According to Boltzmann equation in r²SCAN, rhombohedral Zn2TeSe (space group R3m, no. 160) has a fractional contribution of intermode tunnelling to κph at T = 300 K from the phonon Boltzmann equation in r2SCAN of 0.66 %, a r2SCAN Boltzmann-transport lattice thermal conductivity anisotropy (highest/lowest direction) at 300 K of 1.05, a minimum over directions of the lattice thermal conductivity κl at 300 K from r2SCAN Boltzmann transport of 10.89 W/(m K), a mean phonon Γ/ω at 300 K (r2SCAN BTE) of 1.05 % and a r²SCAN-calculated mean κph at 300 K of 11.22 W/(m K).
At the DFT-r2SCAN level, MgSi23 (space group Pm-3n) (at 300 K) shows a Λ_median of heat-carrying phonons of 74 nm, a median vg (heat carriers) of 4.1 km s⁻¹ and a median relaxation time of heat-carrying phonons of 25 ps.
According to DFT-r2SCAN, cubic RhPtGe (rhodium platinum germanide) (space group F-43m, no. 216) has a NN Pt–Ge separation of 2.49 Å and a NN Rh–Ge separation of 2.49 Å.
At the r²SCAN+rVV10 level, rhombohedral BiSb3Te6 (space group R3m, no. 160) (for T = 300 K) shows a cubic force at classical thermal amplitudes (% of harmonic) of 21, a % of heat-carrying phonon scattering from 4ph processes of 9 and a tunnelling contribution as a percentage of thermal conductivity of 16.
According to DFT-HSE06, the (100) surface of Mg3PtO2(BO3)2 (space group C2/m) (ending in O over Mg, O and B, from the bulk band edges) has a surface electron affinity χ of 3.51 eV.
According to r²SCAN+rVV10, monoclinic Ag2SiS3(10-1) on a hexagonal boron nitride (0001) substrate has a W_sep of 0.21 J m⁻², a shortest nearest-neighbour distance across the interface of 2.95 Å and an interfacial dipole shift of 0.41 eV.
According to DFT-r2SCAN, monoclinic RbH2Cl3 (space group C2/c, no. 15) has a r2SCAN band gap without spin-orbit coupling of 6.20 eV.
According to DFT-PBEsol, orthorhombic CaZn3S4 (calcium zinc sulfide) (space group Amm2, no. 38) (remark: doubtful) has a hole conductivity effective mass (directional harmonic mean) of 0.516 m_e.
According to DFT (LDA), tetragonal Mg4RbP2As (space group P4/mmm, no. 123) (+3.6% uniaxial deformation along [100]) has a lowest zone-centre optic mode frequency (negative when imaginary) of 27.64 1/cm.
At the r²SCAN0 level, tetragonal CsAg7Bi8F32 (cesium silver bismuth fluoride) (space group I4/mmm, no. 139) shows a magnetization M of 0.00 μ_B/atom.
According to BEEF-vdW, the (10-10) facet of hexagonal W-Ni compound WNi2 (space group P6/mmm, no. 191) (14.0 Å slab) has an electronic density of states near the Fermi level (within about 0.2 eV) of 0.905 states/eV per atom.
According to DFT-r2SCAN, hexagonal Ta-Fe-Al compound Ta2Fe3Al (space group P63/mmc, no. 194) has a maximum integrated spin magnetization within an atomic sphere of 2.16 μ_B and an energy change from the most favourable altermagnetic order to the most favourable competing order of -264 meV per magnetic atom.